MoO₂F₂ in R3, #146
functional: r2SCAN
volume of the unit cell (hexagonal axes, Z = 9): 743.9 Å³

BiSF in Pnma, #62
functional: rVV10
unit cell volume (Z = 4): 234.3 Å³
volume per atom: 19.52 Å³

Bi2SiO5 in Cmc21
functional: r2SCANh
unit cell volume: 443.8 Å³
number of formula units Z: 4

NiCu₃LaBa₃O₈ in C2/c, #15
functional: r2SCAN
conventional cell volume: 962.6 Å³
number of atoms in the cell: 64